We ran LDA on tetragonal HfCo2Cu [P4/mmm, no. 123] (constrained to the HfRh2Cu lattice) and found that its net magnetic moment μ is 0.18 μ_B/atom.
We ran r2SCAN on rhombohedral Y4Zn2GaAl [R-3m, no. 166] and found that its interband contribution to ε2 at 0.5 eV is 21, its interband contribution to ε2 at 0.75 eV is 12, its interband contribution to ε2 at 1 eV is 9.3, its interband contribution to ε2 at 1.25 eV is 26, its interband contribution to ε2 at 1.5 eV is 31 and its interband contribution to ε2 at 2 eV is 26.
We ran r²SCAN+rVV10 on Th2RuSe [R-3m] and found that its worst-axis ρ0λ is 145 ×10⁻¹⁶ Ω m².
We ran r2SCAN on SrMgAsBr [R-3m] and found that its r2SCAN-calculated gap in the absence of spin-orbit effects is 2.25 eV.
We ran r²SCAN with HSE06 band edges on an oxygen vacancy in monoclinic lanthanum oxyorthosilicate [C2/c, no. 15] (at (0, 0.25, 0.25), Wyckoff 4e, for the growth condition that minimizes the defect's E_f) (remark: further charges may be stable) and found that its defect formation energy at the valence band maximum (q = +2) is -6.11 eV, its defect formation energy at the valence band maximum (q = +1) is -2.51 eV and its defect formation energy at the valence band maximum (q = 0) is 1.12 eV.
We ran r2SCAN on tetragonal Ba2Ag3ZnAl4 [P-4m2, no. 115] and found that its first-neighbor distance r(Ag–Al) is 2.66 Å, its first-neighbor distance r(Zn–Al) is 2.66 Å and its first-neighbor distance r(Ba–Ag) is 3.54 Å.
We ran HSE06 on a carbon interstitial defect in amorphous AlMgO (atomic ratio Al:Mg:O = 28.6:14.3:57.1) (averaged over sites) (remark: this method failed its lab check; a learned potential made the glass) and found that its (+2/-1) thermodynamic transition level above the valence band edge is 3.37 eV and its (+2/-1) thermodynamic transition level below the conduction band edge is 1.81 eV.
When a defect pair of interstitial carbon and a carbon antisite on the silicon site in 4H-silicon carbide is calculated with HSE06, the defect magnetic moment μ in the q = +2 state is 0 μ_B, the defect magnetic moment μ in the q = +1 state is 1 μ_B and the defect magnetic moment μ in the q = -1 state is 1 μ_B.